When strontium nickel copper germanide (SrNiCuGe2) (#119) is calculated with DFT (r2SCAN), the shear modulus of elasticity is 40 GPa and the elastic modulus is 103 GPa.

We ran r2SCAN+U on Lu2CoMnO6 (P21/c) and found that its shear modulus of elasticity is 87 GPa and its elastic modulus is 228 GPa.

We ran DFT (r2SCAN) on Ti2InN MAX phase and found that its shear modulus of elasticity is 95 GPa and its elastic modulus is 235 GPa.

When Tl2MnGeTe4 (#121) is calculated with DFT (r2SCAN), the shear modulus of elasticity is 12 GPa and the elastic modulus is 30 GPa.

We ran DFT (PBE) on V4C3 (R-3m) and found that its shear modulus of elasticity is 150 GPa and its elastic modulus is 377 GPa.

When calcium lanthanum silicide (CaLaSi4) (#119) is calculated with DFT (r2SCAN), the shear modulus of elasticity is 46 GPa and the elastic modulus is 114 GPa.

We ran DFT (r2SCAN) on Be4P6N12S (#8) and found that its shear modulus of elasticity is 89 GPa and its elastic modulus is 224 GPa.

When FePt2Cu (P4/mmm) is calculated with DFT (r2SCAN), the shear modulus of elasticity is 88 GPa and the elastic modulus is 232 GPa.

When NaBiF6 (R-3) is calculated with r2SCAN+rVV10, the shear modulus of elasticity is 11 GPa and the elastic modulus is 29 GPa.

We ran DFT (PBE) on Ni2MoGa intermetallic (#139) and found that its shear modulus of elasticity is 46 GPa and its elastic modulus is 128 GPa.

We ran DFT (r2SCAN) on V3Ru3Ir2 intermetallic (#65) and found that its shear modulus of elasticity is 145 GPa and its elastic modulus is 374 GPa.

We ran r2SCAN+rVV10 on NaNi3O6 (C2/m) and found that its shear modulus of elasticity is 46 GPa and its elastic modulus is 116 GPa.

When tantalum vanadium phosphide (TaV4P5) (#187) is calculated with DFT (r2SCAN), the shear modulus of elasticity is 117 GPa and the elastic modulus is 290 GPa.

When Y5Mg3 intermetallic (#123) is calculated with DFT (PBE), the shear modulus of elasticity is 22 GPa and the elastic modulus is 55 GPa.

We ran DFT (r2SCAN) on TbNi2Al5 intermetallic (#71) and found that its shear modulus of elasticity is 68 GPa and its elastic modulus is 169 GPa.

When calcite-type aluminum orthoborate is calculated with DFT (PBE), the shear modulus of elasticity is 134 GPa and the elastic modulus is 330 GPa.